Calculated properties

[r2SCAN meta-GGA] Hf3Mn2Co [Pmmm]: C11 = 255 GPa, C12 = 85.8 GPa, C13 = 67.8 GPa, C22 = 220 GPa, C23 = 79.4 GPa, C33 = 238 GPa
[r2SCAN+rVV10] RbTlHfSe3 [P21/m]: E_hull = 0.0 meV per atom, cohesive energy per atom = 4.29 eV atom⁻¹, D_calc = 6.71 g cm⁻³, E_form (SOC) = -1.277 eV atom⁻¹
[r2SCAN+rVV10] V2TaTe6 [C2/m]: mean atoms-in-molecules (AIM) charge on Ta = 1.39 e, mean atoms-in-molecules (AIM) charge on V = 1.14 e, mean atoms-in-molecules (AIM) charge on Te = -0.61 e
[HSE06 hybrid DFT] Ni3Co [Imm2]: calculated energy band gap = 0.00 eV
[r2SCAN+U] BaNiC2O6 [R-3]: E_hull = 34 meV per atom, D_calc = 4.27 g cm⁻³
[r2SCAN+rVV10] Bi8Se9 [R-3m]: Bi RMS displacement per axis at 298 K = 0.123 Å, Se RMS displacement per axis at 298 K = 0.107 Å
[LAK] InAlTe2 [I222] (remark: doubtful: it includes the strain energy of another functional's geometry): excess enthalpy over a mechanical mixture of I4/mcm InTe and I4/mcm AlTe = 12.99 meV per atom
[r2SCAN+rVV10] YPd3(100) on a BaZrO3(100) substrate (remark: this method failed a lab check: work of separation): W_sep = 1.98 J m-2